Calculated properties

CaPd3P (Aea2, No. 41) was studied in r2SCAN meta-GGA, where its shear modulus equals 31.9 GPa, its tensile modulus equals 87.3 GPa, its ν equals 0.37, its mass per unit volume equals 7.27 g/cm³, its modulus of hydrostatic compression equals 109 GPa and its AU equals 1.2.
Within r2SCAN meta-GGA, BaCu5AuP2 (P4/mmm, No. 123) is found to have a shear modulus of 28.0 GPa, a tensile modulus of 75.1 GPa, a ν of 0.34, a mass per unit volume of 7.83 g/cm³, a modulus of hydrostatic compression of 79.5 GPa and an AU of 2.9.
Rb3InSb2 (Ibam, No. 72) was studied in r2SCAN meta-GGA, where its shear modulus equals 7 GPa and its tensile modulus equals 18 GPa.
Within r2SCAN meta-GGA, Mg3Ru2PdSn3 (P-62m, No. 189) is found to have a shear modulus of 47.5 GPa, a tensile modulus of 125 GPa, a ν of 0.32, a mass per unit volume of 7.69 g/cm³, a modulus of hydrostatic compression of 112 GPa and an AU of 0.21.
ZrCu2Ag (Fm-3m, No. 225) was studied in r2SCAN meta-GGA, where its shear modulus equals 40.4 GPa, its tensile modulus equals 110 GPa, its ν equals 0.37, its mass per unit volume equals 8.77 g/cm³, its modulus of hydrostatic compression equals 137 GPa and its AU equals 2.1.
Within r2SCAN meta-GGA, Y3Ni2Al9 (Immm, No. 71) is found to have a shear modulus of 67.7 GPa, a tensile modulus of 163 GPa, a ν of 0.20, a mass per unit volume of 4.14 g/cm³, a modulus of hydrostatic compression of 91.4 GPa and an AU of 0.16.
ZrNF (R-3m, No. 166) was studied in r2SCAN meta-GGA, where its shear modulus equals 73 GPa and its tensile modulus equals 193 GPa.
MgFe2NbO6 (P1, No. 1) was studied in r2SCAN+U, where its shear modulus equals 73.1 GPa, its tensile modulus equals 192 GPa, its ν equals 0.31, its mass per unit volume equals 4.99 g/cm³, its modulus of hydrostatic compression equals 165 GPa and its AU equals 0.20.
CaMg2BiAs (P3m1, No. 156) was studied in r2SCAN+rVV10, where its shear modulus equals 32.2 GPa, its tensile modulus equals 78.5 GPa, its ν equals 0.22, its mass per unit volume equals 4.71 g/cm³, its modulus of hydrostatic compression equals 46.8 GPa and its AU equals 0.07.
KMo3Te3 (P63/m, No. 176) was studied in r2SCAN+rVV10, where its shear modulus equals 22.6 GPa, its tensile modulus equals 56.1 GPa, its ν equals 0.24, its mass per unit volume equals 6.39 g/cm³, its modulus of hydrostatic compression equals 28.9 GPa and its AU equals 2.7.
Sr2ZnGa3 (Cm) was studied in r2SCAN meta-GGA, where its shear modulus equals 34.7 GPa, its tensile modulus equals 83.3 GPa, its ν equals 0.20, its mass per unit volume equals 5.32 g/cm³, its modulus of hydrostatic compression equals 46.1 GPa and its AU equals 0.48.
Sc3IrGa5 (P-62m, No. 189) was studied in r2SCAN meta-GGA, where its shear modulus equals 70.5 GPa, its tensile modulus equals 174 GPa, its ν equals 0.24, its mass per unit volume equals 7.18 g/cm³, its modulus of hydrostatic compression equals 110 GPa and its AU equals 0.17.
Ba4SrInAl5 (P-6m2) was studied in r2SCAN meta-GGA, where its shear modulus equals 16.7 GPa, its tensile modulus equals 42.0 GPa, its ν equals 0.26, its mass per unit volume equals 4.15 g/cm³, its modulus of hydrostatic compression equals 28.3 GPa and its AU equals 0.30.
Within r2SCAN+U, NbWO4 (P2/c, No. 13) is found to have a shear modulus of 56 GPa and a tensile modulus of 155 GPa.
Ni8RhS8 (Fm-3m, No. 225) was studied in r2SCAN meta-GGA, where its shear modulus equals 51.6 GPa, its tensile modulus equals 136 GPa, its ν equals 0.32, its mass per unit volume equals 5.51 g/cm³, its modulus of hydrostatic compression equals 125 GPa and its AU equals 0.02.
Within r2SCAN+U, MnAl2WO8 (Cmmm, No. 65) is found to have a shear modulus of 135 GPa, a tensile modulus of 337 GPa, a ν of 0.25, a mass per unit volume of 6.05 g/cm³, a modulus of hydrostatic compression of 218 GPa and an AU of 1.5.